When Pu2Ni17 (P63/mmc) is measured, the density is 10.3 g/cm³ (Th2Ni17 type, X-ray). When Pu2Ni17 (space group #194) is calculated with DFT (r2SCAN), the energy above hull is 32 meV/atom, the cohesive energy is 4.61 eV/atom, the states at Fermi level is 1.36 per eV per atom, the unenhanced Sommerfeld coefficient is 60.8 mJ/(mol K²), the density is 10.57 g/cm³ and the formation energy with spin-orbit coupling is -0.121 eV/atom. We ran r2SCAN+rVV10 on RbAm2Cl6 (space group #162) and found that its energy above hull is 57 meV/atom, its cohesive energy is 4.00 eV/atom, its states at Fermi level is 0.53 per eV per atom, its unenhanced Sommerfeld coefficient is 11.34 mJ/(mol K²), its density is 4.24 g/cm³ and its formation energy with spin-orbit coupling is -2.444 eV/atom. We ran DFT (r2SCAN) on CaCePt2As2 (space group #164) and found that its energy above hull is 0.0 meV/atom, its cohesive energy is 5.14 eV/atom, its states at Fermi level is 0.74 per eV per atom, its unenhanced Sommerfeld coefficient is 10.50 mJ/(mol K²), its density is 9.26 g/cm³ and its formation energy with spin-orbit coupling is -1.260 eV/atom. When Ti6RhGa5 (space group #71) is calculated with DFT (r2SCAN), the energy above hull is 25 meV/atom, the cohesive energy is 4.55 eV/atom, the states at Fermi level is 0.63 per eV per atom, the unenhanced Sommerfeld coefficient is 17.9 mJ/(mol K²) and the density is 6.65 g/cm³.